Li2FeInO4 in Amm2
functional: r²SCAN
density: 4.36 g/cm³
cohesive energy: 4.55 eV/atom

ordered ReTe0.5Se1.5 in P-1
functional: HSE
theoretical least direct gap: 1.68 eV